First-principles data

| Compound | Space group | Theory | Result |
|---|---|---|---|
| rock-salt zirconium carbide | #225 | r2SCAN+rVV10 | unit cell volume (Z = 4) 104.1 Å³ |
| cubic LiC | #225 | PET-OMat-S (machine-learned potential) | cell volume 76.90 Å³; number of atoms in the cell 8; volume per atom 9.612 Å³ |
| rhombohedral Hf3WC4 | #166 | SevenNet-0 (machine-learned potential) | cell volume (hexagonal axes, 24 atoms) 286.9 Å³; volume per atom 11.96 Å³ |
| monoclinic Ca3P3N7 | #13 | r2SCAN | cell volume V (26 atoms) 321.1 Å³ |
| orthorhombic KAlHf2O6 | #38 | PBE | volume of the unit cell 285.6 Å³; number of formula units Z 2 |
| orthorhombic Cs4AgAu3O4 | #42 | PBE+D3(BJ) | unit cell volume (48 atoms) 1289 Å³ |
| orthorhombic NaVCl3 | #63 | r2SCAN | unit cell volume (Z = 4) 492.2 Å³ |
| orthorhombic CsK4ClI4 | #71 | HSE06 | unit cell volume 905.6 Å³; number of formula units Z 2 |
| trigonal TaWN2 | #164 | PET-MAD-S 1.6 (machine-learned potential) | volume of the conventional unit cell (12 atoms) 124.6 Å³ |
| orthorhombic Cs2Au2Br3Cl3 | #42 | PET-OMAD-S (machine-learned potential) | unit-cell volume 1238 Å³; number of formula units Z 4; volume per atom 30.94 Å³ |
| rhombohedral TiNbAl2 | #166 | PET-OMat-S (machine-learned potential) | cell volume (hexagonal axes, Z = 3) 206.3 Å³ |
| Ni2ScMoO6 | P1 | r2SCAN+U | unit cell volume (Z = 1) 107.5 Å³; volume per atom 10.75 Å³ |
| β-tin silicon | - | RPBE | unit cell volume (4 atoms) 62.05 Å³ |
| monoclinic MgNiS4 | #14 | r2SCAN | cell volume V 209.9 Å³; number of formula units Z 2 |
| tetragonal Re2CuGa | #123 | r2SCAN | unit cell volume 54.06 Å³; number of formula units Z 1 |
| trigonal Ba2SrZn2 | #164 | MACE-MPA-0 (machine-learned potential) | unit-cell volume (5 atoms) 194.8 Å³ |
| rhombohedral Cs2AuI | #160 | HSE06 | unit-cell volume (hexagonal axes, Z = 3) 666.5 Å³ |
| rhombohedral Zn2SeS | #160 | HSE06 | cell volume (hexagonal axes) 258.4 Å³; number of formula units Z 3; volume per atom 21.53 Å³ |
| rhombohedral Pb5Se2Te3 | #160 | PBE | unit cell volume (hexagonal axes) 1305 Å³; number of formula units Z 3; volume per atom 43.51 Å³ |
| LaRuRhGa3 | P-6m2 | r2SCAN | unit cell volume (Z = 3) 321.5 Å³; volume per atom 17.86 Å³ |
| rhombohedral ScNaH2F2 | #160 | rev-vdW-DF2 | volume of the conventional unit cell (hexagonal axes, 18 atoms) 212.3 Å³; volume per atom 11.79 Å³ |
| trigonal Cu2ScGaO4 | #164 | LDA | cell volume 91.90 Å³; number of formula units Z 1 |
| tetragonal Nb5Cr | #123 | HSE06 | unit cell volume 100.2 Å³; number of formula units Z 1 |
| orthorhombic Zr5Ti | #38 | r2SCAN | cell volume V 269.8 Å³; number of atoms in the cell 12; volume per atom 22.48 Å³ |
| tetragonal Y3Pd2Al | #123 | PET-OMAD-S (machine-learned potential) | cell volume V (6 atoms) 128.9 Å³ |
| Ba4In6O13 | Iba2 | HSE06 | unit cell volume (Z = 4) 1447 Å³ |
| hexagonal HgZnSSe | #186 | HSE06 | volume of the unit cell 196.1 Å³; number of formula units Z 2 |
| orthorhombic MnNi2Al3 | #65 | r2SCAN | unit cell volume (Z = 2) 149.2 Å³; volume per atom 12.43 Å³ |
| cubic TiCr2 | #227 | MS-B86bl | cell volume V 315.1 Å³; number of formula units Z 8 |
| trigonal Zn2Hg2Se3Te | #156 | PBEsol | unit cell volume 215.3 Å³; number of atoms in the cell 8; volume per atom 26.91 Å³ |
| tetragonal Sc2TiN3 | #139 | r2SCAN | unit-cell volume (Z = 2) 127.9 Å³ |
| trigonal BaSr2As2 | #164 | PBEsol | unit cell volume (Z = 1) 175.3 Å³ |